Computed values

Q: What does r²SCAN give for Li2Pd2In (space group P41212)?
A: The net magnetic moment per f.u. is 0.00 μB.

Q: What does r²SCAN give for ScNb2O6 (space group P42/mnm)?
A: The net magnetic moment is 0.00 μB per formula unit.

Q: What does PBEsol give for B3C3Li2 (space group P6_3/mcm, #193)?
A: The net moment is 0.00 μB/formula unit.

Task: estimate the HSE06 result for Co3Fe2Mn (space group C2/m, #12) (remark: another spin order may be lower).
Answer: net magnetic moment per f.u. 14.82 μB

Task: estimate the r²SCAN result for FeO6Sr2Ta (space group P4/mmm, #123) (remark: other calculations of this phase find no net moment).
Answer: total magnetic moment 4.70 μB per formula unit

Task: estimate the optB86b-vdW result for Sn3S2Br2 (space group C2/m).
Answer: net magnetic moment per f.u. 0.00 μB

Q: What does PBE give for AgCo2Cu (space group P4mm, #99) (remark: another spin order may be lower)?
A: The total spin moment is 3.20 μB/formula unit.

Task: estimate the r²SCAN+D4 result for As2Se5Te (space group Cmcm, #63).
Answer: net magnetic moment per f.u. 0.00 μB

Task: estimate the PBEsol result for TiCu2Al2 (space group I4/mmm) (remark: another spin order may be lower).
Answer: total spin moment 0.77 μB/formula unit

Q: What does r²SCAN+rVV10 give for GaSb3SnZn (space group C222_1, #20)?
A: The total spin moment is 0.00 μB/formula unit.

Q: What does r²SCAN give for HfO12Ra4TaZr2 (space group P4/mmm, #123)?
A: The total magnetization is 0.00 μB per formula unit.

Q: What does r²SCAN give for As2UY (space group Fd-3m, #227)?
A: The magnetic moment is 2.70 μB/formula unit.

Q: What does r²SCAN+U give for F4Fe2Mn3O4 (space group R3m, #160)?
A: The total spin moment is 15.00 μB per formula unit.

Task: estimate the PBE result for BaLa3PbBi (space group P4/nmm).
Answer: total spin moment 0.00 μB per formula unit

Task: estimate the r²SCAN result for Bi2OY4 (space group I4/mmm, #139).
Answer: total spin moment per formula unit 0.00 μB

Q: What does HSE06 give for Bi2GaO6Sc (space group R3, #146)?
A: The total spin moment per formula unit is 0.00 μB.

Task: estimate the r²SCAN result for Eu2O8P2Sr (space group R-3m, #166).
Answer: magnetic moment 14.00 μB per formula unit

Q: What does r²SCAN+rVV10 give for half-Heusler hafnium nickel tin?
A: The magnetic moment is 0.00 μB per formula unit.

Task: estimate the r²SCAN+rVV10 result for InLa3Te6 (space group P-1, #2).
Answer: total spin moment per formula unit 0.00 μB

Q: What does r²SCAN+rVV10 give for Ge3Te8Tl4 (space group C2, #5)?
A: The total magnetization is 0.00 μB per formula unit.

Q: What does r²SCAN give for hexagonal Laves phase Co2Mg?
A: The net magnetic moment per f.u. is 3.2 μB.

Task: estimate the BEEF-vdW result for Gd3O4I (space group R-3m) (remark: the magnetic order is undecided).
Answer: magnetic moment per formula unit 7.00 μB

Task: estimate the r²SCAN result for Co2FeNZr3 (space group Fd-3m, #227).
Answer: net magnetic moment 4.59 μB per formula unit

Task: estimate the r²SCAN result for Mn5Sn3Zr2 (space group I4/mmm, #139) (remark: the magnetic order is undecided).
Answer: total spin moment per formula unit 1.8 μB

Q: What does r²SCAN give for Sr2FeTcO6 (space group C2/m)?
A: The total magnetic moment is 3.0 μB per formula unit.

Q: What does PBE give for CoFe2Ni (space group Cmmm, #65) (remark: another spin order may be lower)?
A: The total spin moment is 7.37 μB/formula unit.

Task: estimate the r²SCAN result for Al2CaNaPd8 (space group P4/nmm, #129).
Answer: total spin moment 0.00 μB per formula unit

Q: What does r²SCAN give for MoTc7YZr3 (space group P3m1, #156)?
A: The total magnetic moment is 0.00 μB/formula unit.

Q: What does r²SCAN+rVV10 give for CsLa2NaO4 (space group P2/m, #10)?
A: The net magnetic moment is 0.00 μB per formula unit.

Q: What does r²SCAN give for HfO16Zr7 (space group P1, #1)?
A: The magnetic moment is 0.00 μB/formula unit.

Task: estimate the r²SCAN result for YbBi2O4I (space group P4/mmm).
Answer: magnetic moment per formula unit 0.00 μB

Task: estimate the r²SCAN result for V3S5 (space group C2/m) (remark: the magnetic order is undecided).
Answer: magnetic moment 0.1 μB per formula unit